DFT results

Task: estimate the HSEsol+SOC result for Zn₃Mo (P4/mmm, #123) (keeping the TaZn₃ lattice).
Answer: calculated band gap 0.00 eV

Experiment gives SiC (3C, F-43m) an electronic permittivity of 6.52 (300 K).
Task: estimate the r2SCAN meta-GGA result for 51R-silicon carbide.
Answer: strongest Raman line 787 cm-1, strongest Raman line percent of area 35, strongest Raman line efficiency 56 ×10⁻⁹ per cm per sr, total Raman efficiency 160 ×10⁻⁹ per cm per sr and mean electronic permittivity 6.62

Task: estimate the r2SCAN+rVV10 result for SnGaLiSe₄ (I-4, #82).
Answer: energy above hull 25 meV/atom, cohesive energy 3.46 eV/atom, density 4.65 g/cm³ and formation energy with spin-orbit coupling -0.759 eV/atom

Q: What does r2SCAN meta-GGA give for AuPd₄Mg₂Te (R-3m, #166)?
A: The resistivity times mean free path along worst axis is 23.1 ×10⁻¹⁶ Ω m².

Task: estimate the r2SCAN meta-GGA result for Ca2AgAtO6 (R3).
Answer: field gradient Vzz (Ag) 1.85 ×10²¹ V/m², field gradient's asymmetry (Ag) 0.00, field gradient Vzz (At) 1.53 ×10²¹ V/m² and field gradient's asymmetry (At) 0.00

Q: What does r2SCAN+rVV10 give for CrBrF₆ (P2₁, #4)?
A: The hole mass (along b) is 8.8 m_e and the hole mass (along a) is 20 m_e.

Q: What does r2SCAN with HSE06 band edges give for Zn_Mg in magnesium cyanamide (MgCN₂) (R-3m, #166) (in the growth limit that most favours this defect)?
A: The formation energy with Fermi level in mid gap is 1.75 eV.

Q: What does r2SCAN+SOC give for holes in InNbO4 (P2/c)?
A: The highest power factor over relaxation time (300 K) is 21 ×10¹⁰ W/(m K² s), the highest power factor over relaxation time (600 K) is 35 ×10¹⁰ W/(m K² s) and the highest power factor over relaxation time (900 K) is 38 ×10¹⁰ W/(m K² s).

Q: What does HSE06 hybrid DFT give for boron monoselenide (BSe) (R-3m, #166)?
A: The calculated least direct gap is 3.94 eV and the calculated band gap with spin-orbit coupling is 2.63 eV.

Task: estimate the r2SCAN shifted to the HSE06 gap result for Pd₂LaF₁₁ (I4/mcm, #140).
Answer: onset of direct absorption at 1 per μm 3.69 eV, calculated onset above band gap 0.18 eV, onset of direct absorption at 10 per μm 3.76 eV, direct absorption at 589 nm 0.00 per μm and efficiency of an ideal solar cell 0.5 μm thick by direct absorption 0.6 %

Task: estimate the r2SCAN meta-GGA result for Au₂Y₂GeSi (P3m1, #156).
Answer: plasma frequency 2.08 eV, rms Fermi velocity 3.42 ×10⁵ m/s, resistivity times mean free path 52.0 ×10⁻¹⁶ Ω m², lowest plasma frequency 1.59 eV, highest plasma frequency 2.29 eV and resistivity times mean free path along best axis 46.6 ×10⁻¹⁶ Ω m²

Task: estimate the HSE06 hybrid DFT result for BaSeF (Cmce).
Answer: calculated least direct gap 2.62 eV

Q: What does HSE06 hybrid DFT give for the (111) face of L12 Rh₃Ta (Pm-3m, #221) (film 8.9 angstroms in thickness)?
A: The density of states within about 0.2 eV of the Fermi level is 0.691 states/eV per atom.

Q: What does PBEsol+SOC give for Gd₂AsN (P4/mmm, #123)?
A: The density of states within about 0.2 eV of the Fermi level is 0.083 states/eV per atom, the largest spin moment on one atom is 6.761 μB and the largest orbital moment on one atom, in size is 0.023 μB.

Task: estimate the r2SCAN meta-GGA result for Al₂GaCo₃ (P4/mmm, #123) (remark: without LO-TO splitting).
Answer: highest zone-center phonon 416 cm⁻¹

Task: estimate the HSE06 hybrid DFT result for Re2Fe3Si8 (I41/a).
Answer: calculated least direct gap 1.82 eV